Simulation summary

r²SCAN+U run on CuNiCr₂O₈ (100) surface (C2/m), outermost layer O, subsurface O and Cr finished: E_CBM − E_SS (lowest unoccupied surface state) = 0.35 eV, mean in-plane tensile surface stress = 4.7 N/m
r2SCAN run on Ba₃Al₂N₄ (100) surface (Pnna), outermost layer 2 Ba, subsurface 2 N and 2 N (remark: The ionisation energy lies outside the usual range, so it may be wrong) finished: E_CBM − E_SS (lowest unoccupied surface state) = 1.85 eV, mean in-plane tensile surface stress = 1.1 N/m
r2SCAN run on LiGeTaO5 (C2/c), (11-2) surface, ending in O over O and Li finished: E_CBM − E_SS (lowest unoccupied surface state) = 0.16 eV, mean in-plane tensile surface stress = 1.9 N/m
r2SCAN run on MgHfO3 (R-3), (0001) surface, ending in Mg over 3 O finished: E_CBM − E_SS (lowest unoccupied surface state) = 0.38 eV, mean in-plane tensile surface stress = -3.1 N/m